Compound  Symmetry  Functional  Real permittivity ε′ at 633 nm  Imaginary part of the dielectric constant at a wavelength of 633 nm
Pt2PdIn  P21/m  DFT-r2SCAN  -7.9  18
Hf6RuZn  I4/mmm  DFT-r2SCAN  -0.44  25
Sr2Ca5Sn3N2  Cmmm  DFT-r2SCAN  7.4  10
YRh2Si  Cmcm  DFT-r2SCAN  -1.8  25
Zn3In5  Cmmm  DFT-r2SCAN  -44  16
Ag6Au5Ga  C2/m  DFT-r2SCAN  -16  4.7
CaMg5Sn6  Immm  DFT-r2SCAN  -10  15
Sr3Ni  Cmcm  r²SCAN+rVV10  -8.3  12
Pt2CuSn  I4/mmm  DFT-r2SCAN  -0.54  12
AuBi2Te  R-3m  r²SCAN+rVV10  -27  14
ScAu3Al2  P63/mmc  DFT-r2SCAN  -6.2  21
MgScHf2N4  Imma  DFT-r2SCAN  0.56  0.68
Mg8In3Sn2  Cmmm  DFT-r2SCAN  6.3  38
HfCu2Ga2  P4/nmm  DFT-r2SCAN  0.91  16
LaNi2Cu2  I4/mmm  DFT-r2SCAN  0.80  23
HfZr2Ir2PdAl3  Amm2  DFT-r2SCAN  5.6  27